DFT results

PET-OMat-S (machine-learned potential) gives MgY₂Al₇ (No. 115) a unit-cell volume of 205.7 Å³, a number of atoms in the cell of 10 and a volume per atom of 20.57 Å³.
r2SCAN meta-GGA gives NdCd₆ (No. 139) a unit cell volume of 319.3 Å³ and a number of formula units Z of 2.
DFT (PBE) gives Sr₂SnS₃F₂ (No. 62) a unit cell volume of 692.5 Å³, a number of atoms in the cell of 32 and a volume per atom of 21.64 Å³.
DFT (PBEsol) gives Ga8As3Sb5 (R3m) a unit cell volume (hexagonal axes) of 1265 Å³ and a number of formula units Z of 3.